tetragonal Mn2Be4As2Te3 (I-4m2, No. 119) by r2SCAN meta-GGA → unit cell volume 450.3 Å³, number of atoms in the cell 22, volume per atom 20.47 Å³
rhombohedral NaLiNb2O6 (R3, No. 146) by DFT (PBEsol) → unit cell volume (hexagonal axes) 356.9 Å³, number of atoms in the cell 30
Th3Te3H3IBr2 (Cm) by rVV10 → unit cell volume 662.8 Å³, number of atoms in the cell 24
cubic MgMnNiGa (F-43m, No. 216) by r2SCAN meta-GGA → unit cell volume (16 atoms) 223.8 Å³
orthorhombic TiTe3Se (Ama2, No. 40) by HSE06 hybrid DFT → unit cell volume 553.4 Å³, number of formula units Z 4
cubic YC6 (Pm-3m, No. 221) by TPSS → unit cell volume 68.59 Å³, number of atoms in the cell 7
tetragonal Cs2BaH4 (I4/mmm, No. 139) by r2SCAN meta-GGA → unit cell volume 420.1 Å³, number of formula units Z 2, volume per atom 30.01 Å³
tetragonal CaPtSi3 (I4mm, No. 107) by r2SCAN meta-GGA → unit cell volume 175.8 Å³, number of atoms in the cell 10
trigonal RuAgCu2 (P3m1, No. 156) by DFT (PBE) → unit cell volume (Z = 1) 56.15 Å³
Ag6ZnAl3 (P21/m) by r2SCAN meta-GGA → unit cell volume (20 atoms) 326.0 Å³, volume per atom 16.30 Å³
orthorhombic Y2BiNbO7 (Imma, No. 74) by PW91 → unit cell volume (44 atoms) 624.8 Å³
monoclinic Bi2NiCoO6 (P21/c, No. 14) by r2SCAN meta-GGA → unit cell volume 224.0 Å³, number of formula units Z 2, volume per atom 11.20 Å³
monoclinic Li4Ca3Sn2N6 (C2/m, No. 12) by r2SCAN meta-GGA → unit cell volume (30 atoms) 404.7 Å³
tetragonal Ti3Pt12Cu (P4/mmm, No. 123) by HSE06 hybrid DFT → unit cell volume (Z = 1) 236.3 Å³
orthorhombic Ta3WSe8 (Imm2, No. 44) by PBE+D3(BJ) → unit cell volume 504.3 Å³, number of atoms in the cell 24
W3VSi4 (Pmmm) by r2SCAN+D3(BJ) → unit cell volume (8 atoms) 109.6 Å³, volume per atom 13.70 Å³
orthorhombic TaNbP2 (Pmm2, No. 25) by PET-OMAD-S (machine-learned potential) → unit cell volume 61.95 Å³, number of formula units Z 1
rhombohedral NiMn (R-3m, No. 166) by DFT-LDA (remark: doubtful) → unit cell volume (hexagonal axes) 60.05 Å³, number of atoms in the cell 6, volume per atom 10.01 Å³
monoclinic SrCu2Sn2Bi4 (P21/m, No. 11) by r2SCAN meta-GGA → unit cell volume 490.0 Å³, number of formula units Z 2, volume per atom 27.22 Å³
monoclinic Cu3V4Se8 (Cm, No. 8) by r2SCAN meta-GGA → unit cell volume 588.9 Å³, number of formula units Z 2, volume per atom 19.63 Å³
orthorhombic MgLa3O (Pmmm, No. 47) by optB86b-vdW → unit cell volume (5 atoms) 133.8 Å³, volume per atom 26.77 Å³
monoclinic Cs2CePm2Se6 (C2/m, No. 12) by r2SCAN+rVV10 → unit cell volume 793.1 Å³, number of atoms in the cell 22
trigonal ZrSn3S3Se5 (P3m1, No. 156) by rVV10 → unit cell volume (Z = 1) 306.9 Å³
GeO2 (P63/mmc) by DFT (PBEsol) → unit cell volume (12 atoms) 251.1 Å³